DFT results

mBJ run on CaTaNO2 [P4mm, No. 99] (remark: doubtful) finished: hole mass (harmonic mean over directions) = 0.837 m_e
PBEsol run on BiO2 [C2/c, No. 15] finished: hole mass (harmonic mean over directions) = 1.818 m_e
SCAN run on Ca2GeO4 [Ama2, No. 40], using the Sr2GeO4 cell parameters (remark: doubtful) finished: hole mass (harmonic mean over directions) = 1.215 m_e
OFR2 run on Na2RaSiS4 [I-42m, No. 121] finished: hole mass (harmonic mean over directions) = 1.343 m_e
HSE06+D3(BJ) run on C12H6N2O2S2 [P21/c, No. 14], under an applied pressure of 4 GPa (remark: doubtful) finished: hole mass (harmonic mean over directions) = 2.371 m_e
PBEsol run on Mg2Cd2ZnS5 [R3m] (remark: doubtful) finished: hole mass (harmonic mean over directions) = 0.763 m_e
r2SCAN+rVV10 run on SnO [Pmn21, No. 31], shear strain of +6.75% between the [100] and [001] directions finished: hole mass (harmonic mean over directions) = 0.720 m_e
LDA (VWN) run on Pb3Be3S2Se4 [Cm, No. 8], +1.5% [010] uniaxial strain finished: hole mass (harmonic mean over directions) = 0.625 m_e